At the r²SCAN level, Nb<sub>5</sub>V<sub>2</sub>Mo<sub>4</sub> (C2/m, #12) shows an energy above hull of 70 meV/atom, a cohesive energy of 5.87 eV/atom, a states at Fermi level of 0.85 per eV per atom, an unenhanced Sommerfeld coefficient of 22.1 mJ/(mol K²) and a density of 8.85 g/cm³.
At the r2SCAN+rVV10 level, Ca2Bi (I4/mmm) shows an isochoric heat capacity (50 K) of 33.9 J/(mol K), an isochoric heat capacity (100 K) of 57.6 J/(mol K), an isochoric heat capacity (200 K) of 69.6 J/(mol K), an isochoric heat capacity (298 K) of 72.3 J/(mol K), an isochoric heat capacity (600 K) of 74.1 J/(mol K) and an isochoric heat capacity (1000 K) of 74.7 J/(mol K).
According to r²SCAN, Na<sub>3</sub>Cr<sub>2</sub>ZrS<sub>6</sub> (C2/m, #12) has an energy above hull of 34 meV/atom, a cohesive energy of 4.20 eV/atom, a states at Fermi level of 0.38 per eV per atom, an unenhanced Sommerfeld coefficient of 10.9 mJ/(mol K²) and a density of 3.32 g/cm³.
At the PBEsol+DMFT level, PtMo<sub>2</sub>Se<sub>4</sub>Te<sub>2</sub> (P3m1, #156) shows an electronic heat capacity coefficient γ of 8.172 mJ/(mol K²).
According to PBEsol+DMFT, Sc<sub>2</sub>TiZn<sub>3</sub> (P4/mmm, #123) has an electronic heat capacity coefficient γ of 15.738 mJ/(mol K²).
At the r²SCAN level, hcp Sr (P63/mmc) shows an entropy at 298.15 K of 55.21 J/(mol K). Experimentally, Sr (fcc, Fm-3m) has a standard entropy of 52.3 J/(mol K) (298 K, uncertain).
At the r²SCAN level, LaNiRhGa (R3m, #160) shows an energy above hull of 49 meV/atom, a cohesive energy of 4.87 eV/atom, a states at Fermi level of 0.51 per eV per atom, an unenhanced Sommerfeld coefficient of 4.84 mJ/(mol K²) and a density of 8.01 g/cm³.
At the r2SCAN+rVV10 level, amorphous Hf78Si22 oxynitride with 50% N (remark: a learned potential made the glass) shows a vibrational entropy at 300 K of 2.27 k_B per atom and a zero-point energy of 76.5 meV/atom.
At the PBEsol level, B2 ScRu shows a mean linear thermal expansion coefficient at 300 K of 8.897 10⁻⁶/K, a mean Grüneisen parameter at 300 K of 1.680, a heat capacity at constant pressure at 300 K of 48.54 J/(mol K) and an entropy at 298.15 K of 63.62 J/(mol K).
At the PBEsol+DMFT level, FeCo<sub>4</sub> (I4/m, #87) shows an electronic heat capacity coefficient γ of 63.50 mJ/(mol K²).
According to r²SCAN, CaMgZnF<sub>6</sub> (P-31c, #163) has an isochoric heat capacity (50 K) of 29.7 J/(mol K), an isochoric heat capacity (100 K) of 86.4 J/(mol K), an isochoric heat capacity (200 K) of 160.2 J/(mol K), an isochoric heat capacity (298 K) of 189.9 J/(mol K), an isochoric heat capacity (600 K) of 215.1 J/(mol K) and an isochoric heat capacity (1000 K) of 221.4 J/(mol K).
According to PBEsol+DMFT, Co<sub>4</sub>ZnGaN<sub>2</sub> (P-6m2, #187) has an electronic heat capacity coefficient γ of 13.312 mJ/(mol K²).
According to r2SCAN+rVV10, SrAl2As2 (R-3m) has an isochoric heat capacity (50 K) of 31.5 J/(mol K), an isochoric heat capacity (100 K) of 71.0 J/(mol K), an isochoric heat capacity (200 K) of 104.0 J/(mol K), an isochoric heat capacity (298 K) of 114.5 J/(mol K), an isochoric heat capacity (600 K) of 122.0 J/(mol K) and an isochoric heat capacity (1000 K) of 123.5 J/(mol K).
According to PET-MAD, harmonic, on a structure that the potential relaxed and DFT didn't, BaCaPd<sub>2</sub>O<sub>5</sub> (P2<sub>1</sub>, #4) has a ratio of the lowest phonon gap's upper edge to its lower (1 if there is no gap) by a learned potential of 1, a zero-point energy by a learned potential of 56.4 meV per atom and a vibrational entropy at 298 K by a learned potential of 209.7 J/(mol K).
At the PBEsol+DMFT level, La<sub>2</sub>Rh<sub>3</sub>Ni (R-3m, #166) shows an electronic heat capacity coefficient γ of 10.596 mJ/(mol K²).
At the r²SCAN level, SrPd<sub>2</sub>Si<sub>2</sub> (I4/mmm, #139) shows an energy above hull of 0.0 meV/atom, a cohesive energy of 4.63 eV/atom, a states at Fermi level of 0.54 per eV per atom, an unenhanced Sommerfeld coefficient of 6.40 mJ/(mol K²) and a density of 6.40 g/cm³.
According to r²SCAN, Ti5Nb2Mo2 (C2/m) has an energy above hull of 25 meV/atom, a cohesive energy of 5.32 eV/atom, a states at Fermi level of 1.25 per eV per atom, an unenhanced Sommerfeld coefficient of 26.46 mJ/(mol K²) and a density of 6.77 g/cm³.
At the r2SCAN+rVV10 level, MnRuSb<sub>6</sub> (C2/m, #12) shows an energy above hull of 15 meV/atom, a cohesive energy of 3.52 eV/atom, a states at Fermi level of 0.03 per eV per atom, an unenhanced Sommerfeld coefficient of 0.64 mJ/(mol K²), a density of 7.16 g/cm³ and a formation energy with spin-orbit coupling of -0.153 eV/atom.
At the PBEsol+DMFT level, Ta<sub>2</sub>NbAu (P4/mmm, #123) shows an electronic heat capacity coefficient γ of 7.948 mJ/(mol K²).
According to r²SCAN, Ag<sub>3</sub>Co(CN)<sub>6</sub> (P-31m, #162) has an isochoric heat capacity (50 K) of 93 J/(mol K), an isochoric heat capacity (100 K) of 157 J/(mol K), an isochoric heat capacity (200 K) of 242 J/(mol K), an isochoric heat capacity (298 K) of 286 J/(mol K), an isochoric heat capacity (600 K) of 338 J/(mol K) and an isochoric heat capacity (1000 K) of 365 J/(mol K).
At the PBEsol+DMFT level, BaTiRuO<sub>6</sub> (P-31m, #162) (at 3 GPa) shows an electronic heat capacity coefficient γ of 12.978 mJ/(mol K²).
At the r²SCAN level, chalcopyrite CuBS<sub>2</sub> shows a mean linear thermal expansion coefficient at 300 K of 8.096 10⁻⁶/K, a mean Grüneisen parameter at 300 K of 1.294, a heat capacity at constant pressure at 300 K of 78.76 J/(mol K) and an entropy at 298.15 K of 81.60 J/(mol K).
According to PBEsol+DMFT, MgCoGe (P4/nmm) has an electronic heat capacity coefficient γ of 5.319 mJ/(mol K²).
According to r²SCAN, Mn2CrAl (Fm-3m) has an energy above hull of 0.0 meV/atom, a cohesive energy of 3.56 eV/atom, a states at Fermi level of 0.70 per eV per atom, an unenhanced Sommerfeld coefficient of 6.64 mJ/(mol K²) and a density of 5.42 g/cm³.
At the r²SCAN level, ordered Sc<sub>4.5</sub>In<sub>1.5</sub>N (P-3m1, #164) shows an isochoric heat capacity (50 K) of 36.4 J/(mol K), an isochoric heat capacity (100 K) of 94.5 J/(mol K), an isochoric heat capacity (200 K) of 142.1 J/(mol K), an isochoric heat capacity (298 K) of 158.2 J/(mol K), an isochoric heat capacity (600 K) of 170.1 J/(mol K) and an isochoric heat capacity (1000 K) of 172.9 J/(mol K).
According to r²SCAN, ABW-type LiZnAsO<sub>4</sub>·H<sub>2</sub>O has a vibrational entropy (50 K) of 18 J/(mol K), a vibrational entropy (100 K) of 55 J/(mol K), a vibrational entropy (200 K) of 124 J/(mol K), a vibrational entropy (298 K) of 182 J/(mol K), a vibrational entropy (600 K) of 313 J/(mol K) and a vibrational entropy (1000 K) of 424 J/(mol K).
According to r²SCAN, Zr<sub>5</sub>TaGe<sub>4</sub> (P4/m, #83) has an energy above hull of 19 meV/atom, a cohesive energy of 6.03 eV/atom, a states at Fermi level of 0.60 per eV per atom, an unenhanced Sommerfeld coefficient of 14.0 mJ/(mol K²), a density of 8.14 g/cm³ and a formation energy with spin-orbit coupling of -0.835 eV/atom.
According to PBEsol+DMFT, VCr7C4O4 (Cm) has an electronic heat capacity coefficient γ of 88.64 mJ/(mol K²).
At the r²SCAN level, SrMnIn<sub>4</sub> (Cmcm, #63) shows an energy above hull of 46 meV/atom, a cohesive energy of 2.73 eV/atom, a states at Fermi level of 0.40 per eV per atom, an unenhanced Sommerfeld coefficient of 5.70 mJ/(mol K²) and a density of 6.50 g/cm³.
At the r²SCAN level, In<sub>8</sub>GaSn<sub>5</sub> (I-4, #82) shows an energy above hull of 107 meV/atom, a cohesive energy of 2.63 eV/atom, a states at Fermi level of 0.55 per eV per atom, an unenhanced Sommerfeld coefficient of 18.1 mJ/(mol K²), a density of 6.85 g/cm³ and a formation energy with spin-orbit coupling of 0.106 eV/atom.
According to r2SCAN+rVV10, Fr2KCu2Cl6 (C2/m) has an energy above hull of 40 meV/atom, a states at Fermi level of 0.67 per eV per atom, an unenhanced Sommerfeld coefficient of 17.4 mJ/(mol K²), a density of 3.94 g/cm³ and a formation energy with spin-orbit coupling of -1.574 eV/atom.
At the r²SCAN level, La<sub>2</sub>AlSi (Pmc2<sub>1</sub>, #26) shows an energy above hull of 6 meV/atom, a cohesive energy of 4.69 eV/atom, a states at Fermi level of 0.45 per eV per atom, an unenhanced Sommerfeld coefficient of 4.24 mJ/(mol K²) and a density of 4.98 g/cm³.